* CsKPdGe2 [P-6m2]: SOGGA volume of the unit cell 203.6 Å³, number of formula units Z 1
* monoclinic Pt₂Fe₅Pd₃ [P2/m, #10]: r2SCAN unit cell volume 137.9 Å³, number of atoms in the cell 10, volume per atom 13.79 Å³
* trigonal calcium carbonate [P321, #150]: PBE cell volume (15 atoms) 191.0 Å³, volume per atom 12.73 Å³
* monoclinic Li₄Cd₂SiGeO₈ [Pm, #6]: MACE-MPA-0 (machine-learned potential) cell volume V (16 atoms) 191.5 Å³
* Si2GeC [P-4m2]: MS2 unit cell volume 60.56 Å³, number of formula units Z 1
* monoclinic ZnCdW₂Se₈ [P2, #3]: PBEsol volume of the unit cell 261.1 Å³, number of formula units Z 1
* monoclinic Sn₅Ge₄Si [Cm, #8]: revTPSS volume of the conventional unit cell 567.4 Å³, number of formula units Z 2
* tetragonal K₂Ti₂Sb₂O [I4/mmm, #139]: r2SCAN conventional cell volume (14 atoms) 337.1 Å³
* RbO3Cl [R3m]: SevenNet-l3i5+D3(BJ) (machine-learned potential) cell volume V (hexagonal axes, Z = 3) 267.4 Å³, volume per atom 17.83 Å³
* CdSnO2 [P21/m]: MACE-MPA-0+D3(BJ) (machine-learned potential) volume of the unit cell 134.6 Å³, number of formula units Z 2
* hexagonal LaAuSn [P6₃/mmc, #194]: LDA volume of the conventional unit cell (6 atoms) 150.6 Å³, volume per atom 25.09 Å³
* AlN [P42/mnm]: PET-MAD-S 1.6+D3(BJ) (machine-learned potential) unit cell volume 85.74 Å³, number of atoms in the cell 8
* Ta2Co2Ag [P4/mbm]: HSE06 cell volume 145.1 Å³, number of atoms in the cell 10
* cubic palladium ditelluride [Pa-3, #205]: LDA unit-cell volume 278.9 Å³, number of atoms in the cell 12
* trigonal BaGaSiH [P3m1, #156]: LDA unit cell volume 77.56 Å³, number of atoms in the cell 4
* orthorhombic Hg₂GeO₄ [Fddd, #70]: PET-OMat-S (machine-learned potential) volume of the conventional unit cell (56 atoms) 891.4 Å³, volume per atom 15.92 Å³
* VMo3B4 [Pm]: PBEsol volume of the unit cell 79.06 Å³, number of formula units Z 1, volume per atom 9.883 Å³
* hexagonal CsBeAs [P-6m2, #187]: PBEsol unit-cell volume 76.38 Å³, number of atoms in the cell 3
* Sc2HfCO2 [P63/mmc]: r2SCAN cell volume (Z = 2) 141.4 Å³
* Zr2GeSiO8 [I-4]: MACE-MPA-0+D3(BJ) (machine-learned potential) conventional cell volume 249.7 Å³, number of formula units Z 2, volume per atom 10.41 Å³
* trigonal Cu₇Au₂Zn₃ [P321, #150]: PET-OMAD-S (machine-learned potential) cell volume (Z = 1) 155.0 Å³
* tetragonal ScTaAu₈ [P4/m, #83]: HSE06 volume of the conventional unit cell (Z = 1) 174.3 Å³, volume per atom 17.43 Å³
* trigonal La₂YO₃ [P-3m1, #164]: SevenNet-0 (machine-learned potential) cell volume (6 atoms) 97.21 Å³
* monoclinic LiCuGa₂Se₂S₂ [C2, #5]: HSE06 unit cell volume (16 atoms) 332.9 Å³